Calculated properties

formula & space group & theory & wavenumber ν̃ of the most intense IR line [cm-1] & highest infrared intensity among the vibrational modes [km/mol] & sum of infrared (IR) band intensities [km/mol] & largest ω$_{LO}$ among the polar modes [cm-1] \\
\hline
LaCuMgSe$_{3}$ & P2$_{1}$/m & DFT-r2SCAN & 180 & 471 & 1907 & 271 \\